{"formula": "Ni2In9", "sg": "P2/m", "xc": "r2SCAN meta-GGA", "energy above hull [meV/atom]": 78, "cohesive energy [eV/atom]": 2.84, "states at Fermi level [per eV per atom]": 0.40, "unenhanced Sommerfeld coefficient [mJ/(mol K²)]": 10.4, "density [g/cm³]": 7.61}